Simulation summary

r2SCAN+rVV10 gives Ge$_{2}$Ir [Pnnm] a unit cell volume of 101.8 Å³ and a number of formula units Z of 2.

LAK predicts that cubic rhenium(VI) oxide [Pm$\bar{3}$m] has a unit cell volume (Z = 1) of 54.19 Å³.

r2SCAN gives Hf2Sc4CuAu [Pmmm] a unit cell volume (8 atoms) of 166.1 Å³.

PBEsol gives Zr3TiTa2Ge4 [Amm2] a unit cell volume of 348.1 Å³ and a number of atoms in the cell of 20.

PBE predicts that AlMoRu$_{2}$ [Fm$\bar{3}$m] has a unit cell volume of 230.0 Å³ and a number of atoms in the cell of 16.

PBE+D3(BJ) gives CaCdGe [P$\bar{6}$2m] a unit cell volume (Z = 3) of 204.1 Å³.

r2SCAN+rVV10 gives Se$_{3}$Si$_{2}$ [R$\bar{3}$] a unit cell volume (hexagonal axes) of 786.6 Å³ and a number of formula units Z of 6.

r2SCAN+D3(BJ) predicts that NbS$_{3}$Se$_{2}$TeW$_{2}$ [Cm] has a unit cell volume of 371.8 Å³ and a number of formula units Z of 2.